Simulation summary

glassy IGTO (In:Ga:Sn = 52:36:12) by r2SCAN+rVV10 (remark: a learned potential made the glass) → gravimetric density 6.291 g/cm^3, modulus of elasticity 113.415 GPa, average number of nearest neighbors per cation 5.254, average nearest-neighbor bond length 2.057 Å, formation energy -1.861 eV per atom